DFT results

We ran SG4 on a neutral Si vacancy (site 1 of 3) in Ta2TiSi3C6 (P3m1) (36-atom cell, from the pure elements) (remark: doubtful: it includes the strain energy of another functional's geometry) and found that its energy of formation is 6.15 eV.

When a neutral Al vacancy in NdNi2Al3 (P6/mmm) (Al-rich) is calculated with r²SCAN, the energy of formation is 2.48 eV.

When a neutral In vacancy defect (v(In)) in hexagonal InNi3Mg2 (#194) (36-atom cell, μ_i = μ_i(pure element)) is calculated with PET-OMat-S (machine-learned potential), the energy of formation is 1.77 eV.

We ran r²SCAN on a neutral H interstitial (H(i)) in monoclinic In5AsSb4 (#8) (30-atom cell, μ_i = μ_i(pure element)) (remark: doubtful) and found that its energy of formation is 1.06 eV.

When a neutral Cu vacancy (next to 4 Co, 6 Cu and 2 Pt) in Co2PtCu5 (Cmmm) (32-atom cell, from the pure elements) is calculated with MACE-MPA-0 (machine-learned potential), the energy of formation is 1.24 eV.

When a neutral Zn-on-Mg antisite in Mg2HgZn2Te5 (Imm2) (30-atom cell, from the pure elements) is calculated with PET-OMAD-S (machine-learned potential), the energy of formation is 0.88 eV.

When a neutral Fe-on-Zr antisite (Fe(Zr)) in rhombohedral NiFe3Zr2 (#166) (24-atom cell, μ_i = μ_i(pure element)) is calculated with r²SCAN (remark: not the ground state; doubtful: it includes the strain energy of another functional's geometry), the energy of formation is -0.04 eV.

When the neutral Ba self-interstitial (Ba(i)) in monoclinic ThBaK2S4 (#10) (32-atom cell, μ_i = μ_i(pure element)) is calculated with PET-OMat-S+D3(BJ) (machine-learned potential), the energy of formation is 0.82 eV.

When a neutral Al vacancy in YAlO3 (R-3c) (40-atom cell, from the pure elements) is calculated with HSE, the energy of formation is 14.05 eV.

When the neutral Te self-interstitial (Te(i)) in monoclinic Zn5SSe3Te (#8) (30-atom cell, μ_i = μ_i(pure element)) is calculated with HSE (remark: doubtful: it includes the strain energy of another functional's geometry), the energy of formation is 3.04 eV.

We ran PET-OMat-S (machine-learned potential) on a neutral Ni-on-Cu antisite in Ru2NiCuAl2 (P4mm) (24-atom cell, from the pure elements) and found that its energy of formation is -0.08 eV.

We ran LDA on a neutral Se vacancy defect (v(Se)) (site 2 of 2) in orthorhombic ZrSSe (#31) (24-atom cell, μ_i = μ_i(pure element)) (remark: doubtful: it includes the strain energy of another functional's geometry) and found that its energy of formation is 3.57 eV.